Within DFT (r2SCAN), the (100) face of bodieite (Bi2(SO4)(TeO3)2) (O-terminated, with O and Bi beneath) is found to have an O surface-atom displacement along the outward normal, referenced to the slab center of 0.09 Å.

Within DFT (r2SCAN), rhombohedral KPO2NH (10-11) (#148) (terminated by O (out of O2N), with H, PNH, ON (out of O2N) and O beneath) is found to have an O surface-atom displacement along the outward normal, referenced to the slab center of -0.14 Å.

Within r2SCAN+U, orthorhombic V2SiO4 (010) (#62) (terminated by half a layer of V, with O beneath) is found to have a V surface-atom displacement along the outward normal, referenced to the slab center of -0.38 Å.

Within DFT (r2SCAN), orthorhombic SrRh2Ga2 (001) (#70) (Rh-terminated, with SrGa2 beneath) is found to have a Rh surface-atom displacement along the outward normal, referenced to the slab center of -0.16 Å.

Within DFT (r2SCAN), α′-Ag3In (111) (#221) (Ag3In-terminated, with Ag3In beneath) is found to have an Ag surface-atom displacement along the outward normal, referenced to the slab center of -0.04 Å and an In surface-atom displacement along the outward normal, referenced to the slab center of 0.27 Å.

trigonal ordered Cs1.5Na0.5MoO4 (0001) (#164) (terminated by half a layer of Cs, with O beneath) was studied in DFT (r2SCAN), where its Cs surface-atom displacement along the outward normal, referenced to the slab center equals -0.28 Å.

tetragonal La7GaBi2N2 (001) (#139) (La-terminated, with Bi beneath) was studied in r2SCAN+rVV10, where its La surface-atom displacement along the outward normal, referenced to the slab center equals -0.09 Å.

The (01-12) surface of Mg3N2 (R-3c) (ending in Mg over N) was studied in DFT (r2SCAN), where its Mg surface-atom displacement along the outward normal, referenced to the slab center equals -0.13 Å.

The (100) surface of Ti2NiP5 (Pnma) (ending in P over P) was studied in DFT (r2SCAN), where its P surface-atom displacement along the outward normal, referenced to the slab center equals -0.27 Å.

Heusler ScPd2Al (100) (#225) (terminated by half a layer of Pd, with ScAl beneath) was studied in DFT (r2SCAN), where its Pd surface-atom displacement along the outward normal, referenced to the slab center equals -0.22 Å.

Heusler Ni2CuSn (110) (Ni2CuSn-terminated, with Ni2CuSn beneath) was studied in DFT (r2SCAN), where its Ni surface-atom displacement along the outward normal, referenced to the slab center equals -0.17 Å, its Cu surface-atom displacement along the outward normal, referenced to the slab center equals -0.07 Å and its Sn surface-atom displacement along the outward normal, referenced to the slab center equals 0.28 Å.

Within DFT (r2SCAN), monoclinic Ti5VC3 (001) (#12) (terminated by half a layer of C, with Ti, Ti2C and V beneath) is found to have a C surface-atom displacement along the outward normal, referenced to the slab center of -0.40 Å.

monoclinic KLi2(OH)3 (001) (#11) (H-terminated, with O beneath) was studied in r2SCAN+rVV10, where its H surface-atom displacement along the outward normal, referenced to the slab center equals 0.12 Å.

orthorhombic TcAl6 (111) (#63) (Al-terminated, with Al and 2 Al beneath) was studied in DFT (r2SCAN), where its Al surface-atom displacement along the outward normal, referenced to the slab center equals -0.15 Å.

Within r2SCAN+rVV10, monoclinic BiTe2 (010) (#12) (BiTe2-terminated, with BiTe2 beneath) is found to have a Bi surface-atom displacement along the outward normal, referenced to the slab center of -0.35 Å.

β-BaMo2TeO9 (100) (terminated by O (out of 3 O), with 2 O (out of 3 O) and Mo2O beneath) was studied in DFT (r2SCAN), where its O surface-atom displacement along the outward normal, referenced to the slab center equals 0.04 Å.

Within r2SCAN+U, monoclinic Zn2MnTa2O8 (010) (#15) (terminated by 4 O, with 2 O beneath) is found to have an O surface-atom displacement along the outward normal, referenced to the slab center of 0.05 Å.

rock-salt CeN (111) (terminated by half a layer of N, with Ce beneath) was studied in DFT (r2SCAN), where its N surface-atom displacement along the outward normal, referenced to the slab center equals -0.65 Å.

The (131) surface of SrPdSb2 (Cmcm) (ending in Pd over Sb) was studied in r2SCAN+rVV10, where its Pd surface-atom displacement along the outward normal, referenced to the slab center equals -0.69 Å.

6H-BaTiO3 (10-10) (terminated by half a layer of Ba2Ti2, with O beneath) was studied in DFT (r2SCAN), where its Ba surface-atom displacement along the outward normal, referenced to the slab center equals -0.08 Å and its Ti surface-atom displacement along the outward normal, referenced to the slab center equals -0.28 Å.

monoclinic Sc6As5Te (131) (#12) (Sc-terminated, with Sc4As5Te beneath) was studied in DFT (r2SCAN), where its Sc surface-atom displacement along the outward normal, referenced to the slab center equals -0.17 Å.

tetragonal CeRu2Si2 (001) (#139) (terminated by half a layer of Ce, with Si beneath) was studied in DFT (r2SCAN), where its Ce surface-atom displacement along the outward normal, referenced to the slab center equals -0.33 Å.

Within DFT (r2SCAN), monoclinic LaP5 (011) (#11) (P-terminated, with P, P and P beneath) is found to have a P surface-atom displacement along the outward normal, referenced to the slab center of -0.02 Å.

hexagonal tungsten bronze-type AlF3 (010) (terminated by half a layer of Al, with F beneath) was studied in DFT (r2SCAN), where its Al surface-atom displacement along the outward normal, referenced to the slab center equals -0.72 Å.

barite-type BaSeO4 (100) (O-terminated, with Ba beneath) was studied in DFT (r2SCAN), where its O surface-atom displacement along the outward normal, referenced to the slab center equals -0.46 Å.

tetragonal Ti8PdZn3 (100) (#123) (terminated by half a layer of Ti4Zn2, with Ti4PdZn beneath) was studied in DFT (r2SCAN), where its Ti surface-atom displacement along the outward normal, referenced to the slab center equals -0.20 Å and its Zn surface-atom displacement along the outward normal, referenced to the slab center equals 0.01 Å.

Within DFT (r2SCAN), the (010) surface of LaRh3Si2 (Imma) (ending in half a plane of LaRh over Si) is found to have a La surface-atom displacement along the outward normal, referenced to the slab center of -0.22 Å and a Rh surface-atom displacement along the outward normal, referenced to the slab center of -0.19 Å.

monoclinic SrZrSi2O7 (100) (#14) (O-terminated, with O and Si beneath) was studied in DFT (r2SCAN), where its O surface-atom displacement along the outward normal, referenced to the slab center equals -0.04 Å.

C15 NbBe2 (110) (terminated by half a layer of Be, with NbBe beneath) was studied in DFT (r2SCAN), where its Be surface-atom displacement along the outward normal, referenced to the slab center equals -0.27 Å.

Within DFT (r2SCAN), cubic Y3GaN (110) (#221) (terminated by half a layer of Y, with YGaN beneath) is found to have an Y surface-atom displacement along the outward normal, referenced to the slab center of -0.34 Å.

trigonal Ba3Sc2WO9 (10-10) (#164) (terminated by half a layer of O, with BaSc beneath) was studied in DFT (r2SCAN), where its O surface-atom displacement along the outward normal, referenced to the slab center equals 0.33 Å.

Within r2SCAN+rVV10, orthorhombic BaSrMnSe3 (101) (#62) (Mn-terminated, with 3 Se beneath) is found to have a Mn surface-atom displacement along the outward normal, referenced to the slab center of -0.36 Å.